Compound, Space group, Method, Conventional cell volume [Å³], Number of formula units Z, Volume per atom [Å³]
Lu₃Ba₄NaH₆O₆, No. 14, HSEsol, 634.4, 2, 15.86